Simulation summary

Crystal  Method  Result
Mo(110) on a B-terminated ScB₂(0001) substrate  r2SCAN+rVV10  work of separation 6.22 J/m2; work of adhesion (capped at twice the metal surface energy) 6.22 J/m2; contact angle 32 deg; interfacial distance 1.80 angstrom
cubic La(110) deposited on body-centered cubic W(110), lattice match 2  r2SCAN+rVV10  work of separation 3.02 J/m2; shortest interatomic distance across the interface 2.85 angstrom; contact potential difference (CPD) -2.06 eV